rhombohedral ordered CdS0.2Se0.6Te0.2 (R3m, rhombohedral), at 8 GPa; DFT-HSE06; volumetric strain -11.65 %
stannite Cu2CdSnS4 (I-42m), at 3 GPa; DFT-HSE06; volumetric strain -4.011 %
tetragonal InS (I4/mmm, tetragonal), at 1 GPa; DFT-HSE06; volumetric strain -1.460 %
trigonal Al5InAs3P3 (P3m1, trigonal), at 3 GPa; DFT-HSE06; volumetric strain -3.464 %
tetragonal ordered AlP0.4As0.6 (I-4m2, tetragonal), at 1.5 GPa; DFT-r2SCAN; volumetric strain -1.757 %
triclinic C9H5F3MoO3 (P1, triclinic), at 2 GPa; r2SCAN+D3(BJ) (remark: doubtful: two programs disagree under rVV10); volumetric strain -10.71 %
Ba2OsP2 (I4/mmm), at 4 GPa; DFT-r2SCAN; volumetric strain -8.641 %
rhombohedral ordered AlP0.75As0.25 (R3m, rhombohedral), at 4 GPa; DFT-r2SCAN; volumetric strain -4.121 %
hexagonal NbWCd2N4 (P-6m2, hexagonal), at 2.5 GPa; DFT-r2SCAN; volumetric strain -1.075 %